Calculated properties

Al1 Cu2 Ni1 in P3m1 by GGA-PBE → volume of the unit cell 49.66 Å³, number of atoms in the cell 4
Cd7 S2 Se2 Te3 in R3m by PET-OMat-S+D3(BJ) (machine-learned potential) → volume of the conventional unit cell (hexagonal axes, Z = 3) 1264 Å³
Al1 Ga2 Hg1 Y1 in F222 by vdW-DF3-opt2 → unit cell volume 399.9 Å³, number of formula units Z 4
Ac2 I2 Pb1 in R-3m by r2SCAN+rVV10 → conventional cell volume (hexagonal axes, Z = 3) 664.8 Å³, volume per atom 44.32 Å³
As1 Bi1 Y2 in Fd-3m by r²SCAN → conventional cell volume (64 atoms) 1789 Å³
spinel NiIn2O4 by rVV10 → unit cell volume (Z = 8) 739.6 Å³, volume per atom 13.21 Å³
Ba1 Cu2 Se2 in I4/mmm by r²SCAN → conventional cell volume 215.2 Å³, number of atoms in the cell 10
Na2Ag2Br5 in Ima2 by r2SCAN+rVV10 → volume of the conventional unit cell 1009 Å³, number of atoms in the cell 36
Ag1 Ba2 Cu1 in Pmc2_1 by r²SCAN → volume of the unit cell (8 atoms) 273.1 Å³
LiVF3 in P6322 by r²SCAN → unit cell volume (10 atoms) 110.2 Å³, volume per atom 11.02 Å³
paraelectric lithium metatantalate by r²SCAN → unit-cell volume (hexagonal axes, 30 atoms) 319.2 Å³
Bi2 Cd1 S4 in C2/m by SCAN → conventional cell volume (Z = 4) 696.4 Å³, volume per atom 24.87 Å³
Cd1 Cl2 H2 O2 Pb1 in P3m1 by mBEEF → cell volume 139.9 Å³, number of atoms in the cell 8
Sr2Y2CP2 in Cc by r²SCAN → conventional cell volume 672.3 Å³, number of formula units Z 4, volume per atom 24.01 Å³
Nb4 S1 Te7 in P3m1 by rev-vdW-DF2 → conventional cell volume 302.8 Å³, number of formula units Z 1
K8HBr3Cl4 in R-3m by r2SCAN+rVV10 → cell volume (hexagonal axes, 48 atoms) 1513 Å³
BaC2 in P6/mmm by PET-MAD-S 1.6 (machine-learned potential) → conventional cell volume 37.14 Å³, number of formula units Z 1
Al1 Ga2 Li3 S6 in C2/m by GGA-PBEsol → unit cell volume (Z = 2) 383.1 Å³
TiTaRu2 in P4/mmm by r²SCAN → volume of the conventional unit cell 60.33 Å³, number of formula units Z 1, volume per atom 15.08 Å³
Nb4 Sc1 in P4/nmm by GGA-PBE → unit cell volume 194.1 Å³, number of atoms in the cell 10, volume per atom 19.41 Å³
HfCoSi2 in Pmmm by PET-OMat-S (machine-learned potential) → conventional cell volume 56.40 Å³, number of formula units Z 1
Ca2 Li1 S6 Y3 in C2/m by SG4 → conventional cell volume (Z = 2) 494.6 Å³
C1 Lu2 O1 in P4/mmm by r²SCAN → conventional cell volume (4 atoms) 55.32 Å³, volume per atom 13.83 Å³
bismuth tellurium iodide (BiTeI) in P3m1 by r2SCAN+rVV10 → unit cell volume 115.3 Å³, number of atoms in the cell 3